Crystal  Symmetry  Method  Result
Ni5Zn2B2  Cmce  r²SCAN  nearest neighbours (B–B) 1.85 Å; nearest neighbours (Ni–B) 2.07 Å; nearest neighbours (Ni–Zn) 2.51 Å
Cu$_2$Sr$_3$O$_4$I$_2$  #139  r²SCAN+U+rVV10  nearest neighbours (Cu–O) 1.99 Å; nearest neighbours (Sr–O) 2.57 Å; nearest neighbours (Sr–I) 3.32 Å
Al$_7$Au$_2$Y$_3$  #65  r²SCAN  nearest neighbours (Au–Al) 2.47 Å; nearest neighbours (Y–Al) 3.00 Å
AlIrV$_6$  #38  r²SCAN  nearest neighbours (V–V) 2.54 Å; nearest neighbours (V–Al) 2.57 Å; nearest neighbours (V–Ir) 2.58 Å
MnBiCa$_2$O$_6$  #11  r²SCAN+U  nearest neighbours (Mn–O) 1.94 Å; nearest neighbours (Bi–O) 2.06 Å; nearest neighbours (Ca–O) 2.30 Å
Pb$_2$In$_3$RhLa$_3$  #189  r²SCAN  nearest neighbours (Rh–In) 2.91 Å; nearest neighbours (La–Rh) 3.02 Å; nearest neighbours (In–Pb) 3.14 Å
Bi$_2$InBa$_2$  #36  r²SCAN+rVV10  nearest neighbours (In–Bi) 3.02 Å; nearest neighbours (Ba–Bi) 3.52 Å
Nb$_{10}$Ge$_6$C  #162  r²SCAN  nearest neighbours (Nb–C) 2.24 Å; nearest neighbours (Nb–Nb) 2.65 Å; nearest neighbours (Nb–Ge) 2.67 Å